DFT results

DFT-LDA gives CoNiSi [F-43m] (remark: another spin order may be lower) a magnetic moment per formula unit of 0.96 μB.
DFT (PBEsol) gives Sc5Cu2Sb [I4/mcm] a M_tot per f.u. of 0.00 μB.
r2SCAN meta-GGA gives TaFe [Pm-3m] a net magnetic moment of 1.0 μB/formula unit.
DFT (PBE) gives BOI [P63/m] a total magnetic moment per formula unit of 0.00 μB.
r2SCAN meta-GGA gives Cs2Ba4Sc20Hf2Ge6N17 [I4/mmm] (remark: the magnetic order is undecided) a total spin moment of 1.06 μB/formula unit.
r2SCAN+U predicts that Ni3GeO5 [R-3m] (remark: the magnetic order is undecided) has a magnetic moment of 1.50 μB/formula unit.
DFT (PBE) predicts that CrTaC2 [R-3m] (remark: another spin order may be lower) has a net magnetic moment of 1.82 μB/formula unit.
HSE06 hybrid DFT gives Cs2ZrO3 [Cmcm] a magnetic moment of 0.00 μB per formula unit.
rev-vdW-DF2 predicts that As2O2S [Pmn21] has a magnetic moment of 0.00 μB per formula unit.
r2SCAN meta-GGA predicts that PbHgMo2S4 [P3m1] has a magnetic moment per formula unit of 0.00 μB.
r2SCAN meta-GGA gives LiZn2BS4 [Pmc21] a total magnetic moment per formula unit of 0.00 μB.
r2SCAN meta-GGA predicts that Sc46Ta15Ag47 [Fm-3m] has a magnetic moment of 0.00 μB per formula unit.
r2SCAN meta-GGA gives BeZrF6 [Fm-3m] a total spin moment of 0.00 μB/formula unit.
r2SCAN meta-GGA predicts that Ti8C3N2 [C2/m] has a magnetic moment of 0.00 μB/formula unit.
r2SCAN meta-GGA gives CeMoN2 [Pnma] a M_tot per f.u. of 0.00 μB.
DFT-LDA predicts that ScHf3N4 [P4/nmm] has a total magnetic moment of 0.00 μB per formula unit.
r2SCAN meta-GGA gives aluminum oxide [Cmc21] a magnetic moment of 0.00 μB/formula unit.
DFT (PBEsol) predicts that Pt3PbSn5 [Imm2] has a magnetic moment per formula unit of 0.00 μB.
PBEsol+SOC gives WCo2 [Immm] (remark: another spin order may be lower) a total magnetic moment per formula unit of 0.79 μB.
r2SCAN meta-GGA gives KOsO3 [R-3] a total magnetic moment per formula unit of 0.00 μB.
HSE06+D3 predicts that Cd(HF)F2·H2O [Cmc21] has a net moment per formula unit of 0.00 μB.
r2SCAN meta-GGA gives MnPd4Au2 [P1] a net magnetic moment of 0.00 μB/formula unit.
r2SCAN+rVV10 gives actinium nitride [P63mc] a total magnetic moment of 0.00 μB per formula unit.
r2SCAN+rVV10 predicts that C12H12CoN10O2S2 [P21/c] has a total spin moment of 3.00 μB/formula unit.